When RuPt8 (I4/mmm, no. 139) is calculated with r²SCAN (remark: doubtful: the cells may be in different spin or electronic states, so their differences needn't come from the stated change), the cell volume V is 272.5 Å³, the number of formula units Z is 2 and the volume per atom is 15.14 Å³.
We ran r²SCAN on CdIn2S4 (cadmium thioindate) (Fd-3m, no. 227) and found that its cell volume V is 1299 Å³ and its number of formula units Z is 8.
We ran r²SCAN on NiSi2AsP2 (Imm2, no. 44) and found that its cell volume is 215.5 Å³, its number of atoms in the cell is 12 and its volume per atom is 17.96 Å³.
When YTiAl (P4/nmm, no. 129) is calculated with HSE12s+SOC, the volume of the unit cell is 136.2 Å³ and the number of formula units Z is 2.
We ran HSE06 on Y3ScBi4O12 (Pm, no. 6) and found that its unit cell volume (Z = 1) is 304.1 Å³.
We ran r2SCAN+SOC on ScCu2Au2Sn (Imm2, no. 44) and found that its volume of the unit cell (12 atoms) is 204.7 Å³.
We ran HSE06 on Li6NBrCl2 (C2/m) and found that its unit cell volume (20 atoms) is 344.2 Å³ and its volume per atom is 17.21 Å³.
When Zr3Ni (Pm-3n, no. 223) is calculated with PBEsol, the unit-cell volume (Z = 2) is 150.1 Å³.
When SnReS4 (P3m1) is calculated with rVV10, the volume of the conventional unit cell is 125.7 Å³ and the number of atoms in the cell is 6.
We ran mBEEF on Ti2MnRh2CuGa2 (P-4m2) and found that its volume of the conventional unit cell (8 atoms) is 106.8 Å³.
We ran PBEsol on MgSe2 (Pnnm, no. 58) and found that its volume of the conventional unit cell is 136.8 Å³ and its number of atoms in the cell is 6.
We ran r²SCAN on CdZn2InTe4 (R3m, no. 160) and found that its volume of the unit cell (hexagonal axes) is 1482 Å³ and its number of atoms in the cell is 48.
When GaCrVO6 (P4_2nm, no. 102) is calculated with r2SCAN+U, the conventional cell volume (18 atoms) is 173.9 Å³.
When Y3InN4 (Pm-3m) is calculated with PBEsol, the unit cell volume (8 atoms) is 111.3 Å³.
We ran r²SCAN on ScIrIn (Pnma, no. 62) and found that its unit cell volume is 232.4 Å³, its number of atoms in the cell is 12 and its volume per atom is 19.37 Å³.
We ran PBEsol on Mg2CdSn2Te5 (R3m, no. 160) and found that its unit cell volume (hexagonal axes, 30 atoms) is 1112 Å³ and its volume per atom is 37.08 Å³.
When BaAsF (Cmcm, no. 63) is calculated with SevenNet-l3i5 (machine-learned potential) (remark: doubtful: it relaxed to a cell whose proportions differ from the given one's by over 8%), the conventional cell volume is 289.4 Å³ and the number of formula units Z is 4.
When Cr3C2 (trichromium dicarbide) (Cmcm, no. 63) is calculated with MACE-MPA-0 (machine-learned potential), the unit cell volume (Z = 4) is 173.6 Å³ and the volume per atom is 8.678 Å³.
We ran PET-MAD-S 1.6 (machine-learned potential) on InGaNAs (P3m1, no. 156) and found that its volume of the unit cell (Z = 1) is 75.95 Å³.
We ran r²SCAN on Bf-titanium monoboride and found that its unit-cell volume (Z = 4) is 84.91 Å³ and its volume per atom is 10.61 Å³.
We ran r²SCAN on K2Mg(SeO3)2 (R-3m, no. 166) and found that its unit cell volume (hexagonal axes) is 490.1 Å³, its number of formula units Z is 3 and its volume per atom is 14.85 Å³.
When AlN (aluminium nitride) (Fm-3m, no. 225) is calculated with PBEsol, the cell volume (Z = 4) is 66.67 Å³ and the volume per atom is 8.334 Å³.
When NiS (nickel sulphide) (Fm-3m, no. 225) is calculated with r2SCAN+rVV10, the unit cell volume is 110.9 Å³ and the number of formula units Z is 4.
We ran r²SCAN on KZn2(BO3)Cl2 (R32, no. 155) and found that its cell volume V (hexagonal axes, Z = 3) is 559.4 Å³ and its volume per atom is 20.72 Å³.